We ran r²SCAN on Np₃PN₆ [Cmc2₁] and found that its E_hull is 30 meV atom⁻¹, its cohesive energy per atom is 5.89 eV per atom, its theoretical density is 10.27 g/cc and its formation enthalpy with spin-orbit coupling is -1.388 eV per atom.
We ran r²SCAN on palladium(II) fluoride (PdF₂) [Pbca] and found that its E_hull is 54 meV atom⁻¹, its cohesive energy per atom is 3.31 eV per atom and its theoretical density is 5.74 g/cc. Experimentally, PdF2 (phase not stated) has a cohesive energy of 3.46 eV per atom (heats of formation). Experimentally, PdF2 (tetragonal, P42/mnm) has a density of 5.8 g/cm³.